According to rev-vdW-DF2, Ta<sub>3</sub>Ru (#225) has a unit cell volume (16 atoms) of 266.2 Å³. According to DFT-r2SCAN, Ca<sub>4</sub>LaO(BO<sub>3</sub>)<sub>3</sub> (lanthanum calcium oxyborate) (#8) has a unit cell volume of 465.1 Å³ and a number of atoms in the cell of 36. According to BEEF-vdW, PtB (platinum monoboride) (#139) has a unit cell volume of 112.0 Å³ and a number of formula units Z of 4. At the DFT-r2SCAN level, CoNi<sub>4</sub>Ga<sub>5</sub> (#166) shows a unit cell volume (hexagonal axes) of 357.6 Å³ and a number of atoms in the cell of 30. According to DFT (LDA), Nb<sub>5</sub>Cu (#123) has a unit cell volume of 97.02 Å³, a number of atoms in the cell of 6 and a volume per atom of 16.17 Å³. At the DFT-r2SCAN level, LiBiW2O8 (I-4) shows a unit cell volume (24 atoms) of 307.6 Å³. At the DFT-r2SCAN level, W<sub>2</sub>CoIr<sub>3</sub> (#11) shows a unit cell volume of 169.3 Å³, a number of atoms in the cell of 12 and a volume per atom of 14.11 Å³. At the DFT-PBEsol level, TlPb<sub>3</sub> (#225) shows a unit cell volume (Z = 4) of 475.3 Å³. According to HSEsol, Hf<sub>2</sub>GaC (#194) has a unit cell volume (Z = 2) of 127.7 Å³ and a volume per atom of 15.97 Å³. According to DFT-r2SCAN, NbNi<sub>14</sub>In (#123) has a unit cell volume (Z = 1) of 183.0 Å³. According to DFT-PBEsol, InGa<sub>2</sub>PAs<sub>2</sub> (#44) has a unit cell volume (12 atoms) of 282.4 Å³. At the DFT-HSE06 level, HfGe<sub>3</sub>O<sub>8</sub> (#9) shows a unit cell volume of 472.6 Å³, a number of atoms in the cell of 48 and a volume per atom of 9.846 Å³.